lithium yttrium sulfide LiYS2 (R-3m, no. 166) | r²SCAN | electron Frohlich coupling: 1.74 | electron polaron binding: 78 meV | electron polaron mass: 0.70 m_e | hole Frohlich coupling: 2.56 | hole polaron binding: 117 meV | hole polaron mass: 2.0 m_e
zinc aluminum sulfide Zn2Al2S5 (P21, no. 4) | r²SCAN | electron Frohlich coupling: 0.713 | electron polaron binding: 33 meV | electron polaron mass: 0.33 m_e | hole Frohlich coupling: 1.81 | hole polaron binding: 85 meV | mean longitudinal polar phonon: 46 meV
rubidium mercury palladium chloride Rb2Hg2PdCl8 (C2/m, no. 12) | r2SCAN+rVV10 and r2SCAN | electron Frohlich coupling: 8.35 | hole Frohlich coupling: 9.99 | mean longitudinal polar phonon: 15 meV
potassium amidozincate (P-1, no. 2) | r²SCAN | electron Frohlich coupling: 2.50 | electron polaron binding: 106 meV | electron polaron mass: 0.73 m_e | hole Frohlich coupling: 5.42 | hole polaron binding: 238 meV | mean longitudinal polar phonon: 41 meV
BaPtV2O8 (C2/m) | r²SCAN | electron Frohlich coupling: 3.66 | electron polaron binding: 142 meV | electron polaron mass: 4.5 m_e | hole Frohlich coupling: 4.83 | hole polaron binding: 188 meV | mean longitudinal polar phonon: 36 meV
indium niobium oxide InNb3O9 (P21, no. 4) | r²SCAN | electron Frohlich coupling: 2.56 | electron polaron binding: 195 meV | electron polaron mass: 2.0 m_e | mean longitudinal polar phonon: 74 meV
yttrium dioxymonocyanamide (P-3m1, no. 164) | r²SCAN | electron Frohlich coupling: 2.27 | electron polaron binding: 156 meV | electron polaron mass: 1.3 m_e | hole Frohlich coupling: 5.63 | mean longitudinal polar phonon: 66 meV
LiMo2O5(AsO4) (Pmmn, no. 59) | r²SCAN | electron Frohlich coupling: 4.42 | electron polaron binding: 309 meV | mean longitudinal polar phonon: 65 meV
strontium orthoborate (R-3c, no. 167) | r²SCAN | electron Frohlich coupling: 2.75 | electron polaron binding: 148 meV | electron polaron mass: 0.86 m_e | hole Frohlich coupling: 7.18 | mean longitudinal polar phonon: 51 meV
Nd3CuGeS7 (P63, no. 173) | r²SCAN | electron Frohlich coupling: 1.39 | electron polaron binding: 43 meV | electron polaron mass: 0.93 m_e | hole Frohlich coupling: 1.92 | hole polaron binding: 59 meV | hole polaron mass: 1.8 m_e
SrLaCuSe2S (Cmcm, no. 63) | r2SCAN+rVV10 and r2SCAN | electron Frohlich coupling: 1.59 | electron polaron binding: 41 meV | electron polaron mass: 0.91 m_e | hole Frohlich coupling: 1.92 | hole polaron binding: 50 meV | hole polaron mass: 1.6 m_e
lithium metasilicate (Cmc21, no. 36) | r²SCAN | electron Frohlich coupling: 2.08 | electron polaron binding: 196 meV | electron polaron mass: 0.84 m_e | hole Frohlich coupling: 4.62 | hole polaron binding: 452 meV | hole polaron mass: 9.8 m_e
Y2TeSe2 (Immm) | r2SCAN+rVV10 and r2SCAN | electron Frohlich coupling: 1.22 | electron polaron binding: 33 meV | electron polaron mass: 0.51 m_e | mean longitudinal polar phonon: 26 meV
SrLa4Si3O13 (P63) | r²SCAN | electron Frohlich coupling: 6.08 | hole Frohlich coupling: 6.69 | mean longitudinal polar phonon: 55 meV
lead palladium chloride Pb2PdCl6 (P21/c, no. 14) | r2SCAN+rVV10 and r2SCAN | electron Frohlich coupling: 7.77 | mean longitudinal polar phonon: 18 meV
CsPO2N2H4 (P43212, no. 96) | r²SCAN | electron Frohlich coupling: 3.20 | electron polaron binding: 108 meV | electron polaron mass: 0.88 m_e | hole Frohlich coupling: 8.08 | mean longitudinal polar phonon: 32 meV